[r2SCAN+SOC] orthorhombic Ca₃BiP (space group Pnma), holes (remark: The undoped crystal's own electrons and holes change the coefficient by 10 μV/K or more up to 10¹⁸ per cm³ at 900 K, and the second set's often at heavier doping and lower temperature too. Those values hang on the gap, and on giving electrons and holes the same relaxation time. r2SCAN usually makes a gap too narrow): maximum S²σ/τ at 300 K = 4.1 ×10¹⁰ W/(m K² s), maximum S²σ/τ at 600 K = 11 ×10¹⁰ W/(m K² s), maximum S²σ/τ at 900 K = 15 ×10¹⁰ W/(m K² s)
[optB88-vdW] tetragonal ordered Mg₃In₀.₇₅Ga₀.₂₅ (space group P4/mmm), Zn_Mg center (site 4 of 5), substitution level 1/48: density of states within about 0.4 eV of the Fermi energy = 0.353 states/eV per atom
[PET-MAD-S 1.6 (machine-learned potential)] cubic NbW₂Mo (space group Fm3̄m): bulk modulus K = 189 GPa
[DFT (r2SCAN)] rhombohedral Pt₃AgB (space group R3̄m): principal EFG component Vzz at the Ag site = 7.55 ×10²¹ V/m², asymmetry parameter η of the Ag EFG tensor = 0.00, principal EFG component Vzz at the B site = -0.41 ×10²¹ V/m², asymmetry parameter η of the B EFG tensor = 0.00, magnitude of the B quadrupole coupling constant = 0.407 MHz
[DFT (PBEsol)] tetragonal Fe₂B (space group I4/mcm), Pd_Fe center, substitution level 1/16: a = 5.020 Å, lattice parameter c = 4.208 Å, mean distance between the dopant and its 15 nearest neighbours = 2.518 Å, relative variation of the volume per atom = 2.759 %
[DFT (r2SCAN)] CsK2Ho(PO4)2 (space group P-3m1): magnitude of the K quadrupole coupling constant = 0.142 MHz, max. NQR freq. (K) = 0.071 MHz, principal EFG component Vzz at the P site = -2.62 ×10²¹ V/m², asymmetry parameter η of the P EFG tensor = 0.00
[r2SCAN+rVV10] tetragonal La₅Sn₂NTe (space group P4/mmm): N(EF) = 0.86 per eV per atom
[r2SCAN+SOC] olivine Mg₂GeO₄, conduction electrons: maximum S²σ/τ at 300 K = 2.6 ×10¹⁰ W/(m K² s), maximum S²σ/τ at 600 K = 7.3 ×10¹⁰ W/(m K² s), maximum S²σ/τ at 900 K = 13 ×10¹⁰ W/(m K² s)
[HSE06+SOC] orthorhombic YAlC (space group Cmcm): undoped thermopower S at 300 K with relaxation time inversely proportional to the DOS = 0 uV/K, undoped thermopower S at 600 K with relaxation time inversely proportional to the DOS = 5 uV/K, undoped thermopower S at 900 K with relaxation time inversely proportional to the DOS = 8 uV/K
[PBEsol+DMFT at 600 K with a fixed double counting] monoclinic CoMo₂S₄ (space group C2/m), double counting: fixed, kelvin: 600: minimum of the magnetic-ion character at the VBM and at the CBM (DMFT, 0 if gapless or if the gap is set by a wide band) = 0.00 %
[hybrid DFT (HSE06)] monoclinic Ni₂TiS₃ (space group P2₁/m): highest Ni on-site moment magnitude within atom-centered spheres = 0.95 Bohr magnetons
[DFT (r2SCAN)] orthorhombic SrRhPdAl₅ (space group Imm2): N(EF) = 0.40 per eV per atom
[hybrid DFT (HSE06)] monoclinic Al₂(AsO₄)(OH)₃ (space group C2/m): calculated smallest valence-to-conduction band separation at the same k-point = 6.36 eV, calculated fundamental gap including spin–orbit effects = 6.36 eV
[hybrid DFT (HSE06)] orthorhombic Rb₂NiPt₂Se₄ (space group Fmmm): calculated smallest valence-to-conduction band separation at the same k-point = 1.72 eV, calculated fundamental gap including spin–orbit effects = 1.54 eV, calculated direct band gap with SOC = 1.67 eV
[DFT (r2SCAN)] tetragonal BaCrCuAs₂ (space group I4̄m2): E_f = -0.72 eV atom⁻¹
[DFT (r2SCAN)] monoclinic Gd₅O₄(SeO₃)₂Cl₃ (space group C2/m): average volume per atom = 16.7 Å^3/atom
[DFT (PBEsol)] cubic CsAlH₄ (space group F4̄3m): Hill shear modulus = 5.65 GPa, Young's modulus (Voigt–Reuss–Hill average) = 13.95 GPa, stiffness matrix element C11 = 21.98 GPa, stiffness matrix element C12 = 2.14 GPa, stiffness matrix element C44 = 3.80 GPa
[DFT (r2SCAN)] cubic ZnMo₆N₆ (space group Fm3̄m): total magnetic moment per atom = 0.00 μB/atom
[DFT (r2SCAN)] Zn2InGaO5 (space group Cm): Zn 3d electron count per atom (filled states) = 9.9, occupied Zn 3d band centre relative to the VBM = -4.56 eV, In 5s electron count per atom (filled states) = 0.6, occupied In 5s band centre relative to the VBM = -5.48 eV, In 5p electron count per atom (filled states) = 0.7, occupied In 5p band centre relative to the VBM = -3.83 eV
[DFT (r2SCAN)] Ca0.108Mg0.892O (space group Fm-3m), random alloy: E_f = -2.95 eV atom⁻¹
[r2SCAN+rVV10 with HSE06 band edges] cubic SrCl₂ (110)/β-KBiS₂ (101̄4) junction: valence band lineup (SrCl₂ measured from KBiS₂) = -1.91 eV, conduction band lineup (SrCl₂ measured from KBiS₂) = 3.05 eV
[DFT (r2SCAN)] Rb2Tl2PdO6 (space group C2/m), at 600 K: median free path ℓ of the phonons that carry heat = 10 nm, median vg of heat-carrying phonons = 2.2 km s⁻¹, median relaxation time τ of the heat carriers = 4.4 ps
[DFT (r2SCAN)] tetragonal LaYMg (space group I4mm): principal EFG component Vzz at the La site = -7.19 ×10²¹ V/m², asymmetry parameter η of the La EFG tensor = 0.00, magnitude of the La quadrupole coupling constant = 35.8 MHz, max. NQR freq. (La) = 7.67 MHz, principal EFG component Vzz at the Y site = 2.30 ×10²¹ V/m², asymmetry parameter η of the Y EFG tensor = 0.00
[DFT (r2SCAN)] orthorhombic MgScRhO₄ (space group Imma), at a temperature of 600 K: phonon frequency at 50% of cumulative κ_lat (grain size 100 nm) = 105 cm^-1, phonon frequency at 90% of cumulative κ_lat (grain size 100 nm) = 229 cm^-1
[PET-OMat-S (machine-learned potential)] rhombohedral Sr₂LaAl₉ (space group R3̄m): Hill shear modulus = 37.44 GPa, Young's modulus (Voigt–Reuss–Hill average) = 92.13 GPa, stiffness matrix element C11 = 107.1 GPa, stiffness matrix element C12 = 31.13 GPa, stiffness matrix element C13 = 28.24 GPa, stiffness matrix element C33 = 123.9 GPa
[DFT (r2SCAN)] tetragonal Pd₂In₂Bi (space group P4/mbm): shear modulus = 27.1 GPa, Young's modulus (Y) = 74.5 GPa, Poisson's ratio ν = 0.38, mass per unit volume = 10.6 g/cc, B = 101 GPa, universal anisotropy index A^U = 0.30
[DFT (r2SCAN)] ZrTa2P (space group Cmcm): N(EF) = 0.41 per eV per atom
[DFT (PBEsol)] orthorhombic BeZnTe₂ (space group Pna2₁): calculated band gap Eg = 1.91 eV
[hybrid DFT (HSE06)] monoclinic CdInO(AsO₄) (space group C2/c): calculated smallest valence-to-conduction band separation at the same k-point = 3.19 eV, calculated fundamental gap including spin–orbit effects = 3.17 eV
[r2SCAN+rVV10] orthorhombic Ag₂BaSnSe₄ (010) grown on hexagonal CaIn₂P₂ (0001): work of interfacial separation = 1.12 J/m2, minimum interfacial distance = 2.51 Å, interface dipole = 0.86 eV
[r2SCAN+rVV10] P21/m Nb2Se3(10-1) on Aea2 Si2CN4(100): minimum interfacial distance = 2.24 Å, interface dipole = -0.74 eV
[DFT (r2SCAN)] rhombohedral LaIr₁₂B₆ (space group R3̄m): magnitude of the B quadrupole coupling constant = 0.519 MHz, max. NQR freq. (B) = 0.290 MHz